Al1 In1 N4 Sc2 in P2/m, +3.6% uniaxial strain along [100] / r²SCAN / maximum first-shell bond length around indium: 2.332 angstrom / mean ε$_{trans}$: -0.779 %